DFT results

* NaY(CO3)2 (space group C2/c): r²SCAN electron effective mass m* 1.20 m0